DFT results

## amorphous Hf-Zr-Y-O-N (cation ratio Hf:Zr:Y = 76:17:7, N/(N+O) = 0.47)
r²SCAN+rVV10 results
remark: a learned potential made the glass; this method failed its lab check; its conductivities tend to be low
κ_AF(600 K): 0.959 W/m·K

## amorphous Ge29Sb14Se57
r²SCAN+rVV10 results
remark: a learned potential made the glass; this method failed its lab check; its conductivities tend to be low
κ_AF(600 K): 0.175 W/m·K

## amorphous C69N13Si11O7 at 3.003 g/cm³
r²SCAN+rVV10 results
remark: a learned potential made the glass; the glass is under strong stress; the alloy has partly unmixed; this method failed its lab check; its conductivities tend to be low
κ_AF(600 K): 2.41 W/m·K

## amorphous CH (mass density 1.605 g cm⁻³)
r²SCAN+rVV10 results
remark: a learned potential made the glass; this method failed its lab check; its conductivities tend to be low
κ_AF(600 K): 1.03 W/m·K

## amorphous Ge–As–Sb–Te (44 at.% Ge, 6 at.% As, 20 at.% Sb and 30 at.% Te)
r²SCAN+rVV10 results
remark: a learned potential made the glass; this method failed its lab check; its conductivities tend to be low
κ_AF(600 K): 0.174 W/m·K

## amorphous BiSiNbOx (Bi:Si:Nb = 69:16:15)
r²SCAN+rVV10 results
remark: a learned potential made the glass; this method failed its lab check; its conductivities tend to be low
κ_AF(100 K): 0.283 W/m·K
κ_AF(150 K): 0.370 W/m·K
κ_AF(200 K): 0.433 W/m·K
κ_AF(250 K): 0.476 W/m·K
κ_AF(400 K): 0.544 W/m·K
κ_AF(500 K): 0.565 W/m·K

## amorphous zirconium tantalum oxide (Ta/(Zr+Ta) = 0.22)
r²SCAN+rVV10 results
remark: a learned potential made the glass; this method failed its lab check; its conductivities tend to be low
κ_AF(600 K): 1.13 W/m·K

## amorphous Al-Hf-O-N (cation ratio Al:Hf = 83:17, N/(N+O) = 0.43)
r²SCAN+rVV10 results
remark: a learned potential made the glass; this method failed its lab check; its conductivities tend to be low
κ_AF(100 K): 0.402 W/m·K
κ_AF(150 K): 0.648 W/m·K
κ_AF(200 K): 0.843 W/m·K
κ_AF(250 K): 0.990 W/m·K
κ_AF(400 K): 1.24 W/m·K
κ_AF(500 K): 1.32 W/m·K

## amorphous Si51B37P12 oxide
r²SCAN+rVV10 results
remark: a learned potential made the glass; this method failed its lab check; its conductivities tend to be low
κ_AF(600 K): 0.955 W/m·K